First-principles data

| Formula | Space group | Functional | Strongest infrared line [cm-1] | Strongest infrared line's intensity [km/mol] | Total infrared intensity [km/mol] | Highest polar longitudinal frequency [cm-1] |
|---|---|---|---|---|---|---|
| AlCCl$_4$CuO | P-1 | r²SCAN+rVV10 and r²SCAN | 2159 | 797 | 1848 | 2177 |
| AgCu$_2$S$_4$Ta | P-42m | DFT-r2SCAN | 400 | 313 | 463 | 410 |
| FeC6O4Cl2·3H2O | C2/c | r²SCAN+U+rVV10 and HSE06 | 3490 | 3596 | 19341 | 3675 |
| spodiosite-type AsCa$_2$ClO$_4$ | - | DFT-r2SCAN | 809 | 566 | 3861 | 898 |
| Cl$_4$Gd$_2$S | C2/c | r²SCAN and HSE06 | 218 | 489 | 1933 | 326 |
| strontium silicofluoride | R-3m | DFT-r2SCAN | 708 | 1228 | 2546 | 840 |
| orthorhombic chromium(III) molybdate | - | r²SCAN+U and HSE06 | 831 | 3763 | 19032 | 1013 |
| Ag$_3$NbSe$_2$Te$_2$ | Cmm2 | r²SCAN+rVV10 and r²SCAN | 284 | 74.5 | 212 | 288 |
| BeCdSe$_2$ | Pmc2$_1$ | DFT-r2SCAN | 363 | 461 | 1443 | 537 |
| BiAlTeCl4 | I-4 | r²SCAN+rVV10 and r²SCAN | 511 | 480 | 1839 | 529 |
| Tm2OS2 | P21/c | DFT-r2SCAN | 411 | 365 | 3129 | 513 |
| neodymium triperchlorate | P6$_3$/m | DFT-r2SCAN | 1053 | 3396 | 9416 | 1297 |